[r²SCAN+rVV10] BaAg2SiTe4 (I222): elastic stiffness constant C11 = 81.7 GPa, elastic stiffness constant C12 = 36.0 GPa, elastic stiffness constant C13 = 24.9 GPa, elastic stiffness constant C22 = 36.4 GPa, elastic stiffness constant C23 = 19.3 GPa, elastic stiffness constant C33 = 38.2 GPa
[r²SCAN] Sc2ZnIn3 (Fmmm): elastic stiffness constant C44 = 41.4 GPa, elastic stiffness constant C55 = 50.7 GPa, elastic stiffness constant C66 = 51.2 GPa
[r²SCAN+rVV10] C7H14NNaO9P2 (P-1): elastic stiffness constant C11 = 28.6 GPa, elastic stiffness constant C12 = 18.6 GPa, elastic stiffness constant C13 = 22.1 GPa, elastic stiffness constant C22 = 50.2 GPa, elastic stiffness constant C23 = 16.0 GPa, elastic stiffness constant C33 = 72.0 GPa
[r²SCAN] SrNiAl3 (Pnma): elastic stiffness constant C44 = 65.1 GPa, elastic stiffness constant C55 = 37.5 GPa, elastic stiffness constant C66 = 46.9 GPa
[r²SCAN] Hf2FeCu3Al2 (P3m1): elastic stiffness constant C11 = 245 GPa, elastic stiffness constant C12 = 94.0 GPa, elastic stiffness constant C13 = 86.5 GPa, elastic stiffness constant C33 = 244 GPa, elastic stiffness constant C44 = 77.0 GPa, elastic stiffness constant C14 = 0.8 GPa
[r²SCAN] HoCoSi (Pnma): elastic stiffness constant C11 = 220 GPa, elastic stiffness constant C12 = 47.0 GPa, elastic stiffness constant C13 = 82.7 GPa, elastic stiffness constant C22 = 211 GPa, elastic stiffness constant C23 = 74.0 GPa, elastic stiffness constant C33 = 110 GPa
[r²SCAN+U] CaFe3F9 (P21/m): elastic stiffness constant C46 = 2.3 GPa
[r²SCAN+rVV10] C6H8O4 (P-1): elastic stiffness constant C45 = -2.6 GPa, elastic stiffness constant C46 = 0.7 GPa, elastic stiffness constant C56 = -1.7 GPa
[r²SCAN+rVV10] SnGe2TeSe2 (Cmc21): elastic stiffness constant C11 = 108 GPa, elastic stiffness constant C12 = -1.4 GPa, elastic stiffness constant C13 = 2.2 GPa, elastic stiffness constant C22 = 74.1 GPa, elastic stiffness constant C23 = -5.2 GPa, elastic stiffness constant C33 = 92.7 GPa
[r²SCAN] SrGeF6 (Fm-3m): elastic stiffness constant C11 = 146 GPa, elastic stiffness constant C12 = 10.3 GPa, elastic stiffness constant C44 = 6.7 GPa
[r²SCAN] Ag2Au5Al2 (C2/m): elastic stiffness constant C46 = -7.9 GPa
[r²SCAN] Sr3Ag2Sn4 (C2/m): elastic stiffness constant C11 = 66.7 GPa, elastic stiffness constant C12 = 42.2 GPa, elastic stiffness constant C13 = 26.0 GPa, elastic stiffness constant C22 = 88.4 GPa, elastic stiffness constant C23 = 18.2 GPa, elastic stiffness constant C33 = 73.8 GPa
[r²SCAN+U] SrCo2(AsO4)2 (P-1): elastic stiffness constant C45 = -2.1 GPa, elastic stiffness constant C46 = -0.7 GPa, elastic stiffness constant C56 = -4.8 GPa
[r²SCAN] Y6NiGa2 (P-62m): elastic stiffness constant C11 = 89.6 GPa, elastic stiffness constant C12 = 44.8 GPa, elastic stiffness constant C13 = 40.6 GPa, elastic stiffness constant C33 = 92.9 GPa, elastic stiffness constant C44 = 38.5 GPa
[r²SCAN] Zr3Mn2Ni (P4/mmm): elastic stiffness constant C11 = 162 GPa, elastic stiffness constant C12 = 52.6 GPa, elastic stiffness constant C13 = 80.1 GPa, elastic stiffness constant C33 = 134 GPa, elastic stiffness constant C44 = 59.1 GPa, elastic stiffness constant C66 = 46.8 GPa
[r²SCAN] Sc4MgIr2Zn (R-3m): elastic stiffness constant C11 = 177 GPa, elastic stiffness constant C12 = 90.8 GPa, elastic stiffness constant C13 = 85.6 GPa, elastic stiffness constant C33 = 176 GPa, elastic stiffness constant C44 = 36.5 GPa, elastic stiffness constant C14 = -8.0 GPa
[r²SCAN+rVV10] C4H20B20Te4 (P-1): elastic stiffness constant C11 = 16.3 GPa, elastic stiffness constant C12 = 5.6 GPa, elastic stiffness constant C13 = 6.6 GPa, elastic stiffness constant C22 = 24.9 GPa, elastic stiffness constant C23 = 12.8 GPa, elastic stiffness constant C33 = 18.3 GPa
[r²SCAN] Y2Mg3Pd2 (C2/m): elastic stiffness constant C11 = 106 GPa, elastic stiffness constant C12 = 57.3 GPa, elastic stiffness constant C13 = 42.1 GPa, elastic stiffness constant C22 = 95.4 GPa, elastic stiffness constant C23 = 55.9 GPa, elastic stiffness constant C33 = 103 GPa
[r²SCAN] YZrB4 (P6/mmm): elastic stiffness constant C11 = 482 GPa, elastic stiffness constant C12 = 44.1 GPa, elastic stiffness constant C13 = 91.0 GPa, elastic stiffness constant C33 = 401 GPa, elastic stiffness constant C44 = 208 GPa
[r²SCAN] Y6ScIn5 (Immm): elastic stiffness constant C44 = 47.9 GPa, elastic stiffness constant C55 = 14.5 GPa, elastic stiffness constant C66 = 51.1 GPa
[r²SCAN] Eu2O2Br (C2/m): elastic stiffness constant C11 = 103 GPa, elastic stiffness constant C12 = 41.1 GPa, elastic stiffness constant C13 = 32.4 GPa, elastic stiffness constant C22 = 107 GPa, elastic stiffness constant C23 = 36.9 GPa, elastic stiffness constant C33 = 80.4 GPa
[r²SCAN] ZnSn2F6 (P21/c): elastic stiffness constant C44 = 11.2 GPa, elastic stiffness constant C55 = 8.0 GPa, elastic stiffness constant C66 = 7.2 GPa, elastic stiffness constant C15 = 2.9 GPa, elastic stiffness constant C25 = 0.2 GPa, elastic stiffness constant C35 = 4.3 GPa
[r²SCAN] CaZrSi2O7 (C2): elastic stiffness constant C11 = 273 GPa, elastic stiffness constant C12 = 89.9 GPa, elastic stiffness constant C13 = 108 GPa, elastic stiffness constant C22 = 208 GPa, elastic stiffness constant C23 = 125 GPa, elastic stiffness constant C33 = 225 GPa
[r²SCAN] SrCaN2 (C2/m): elastic stiffness constant C46 = -6.1 GPa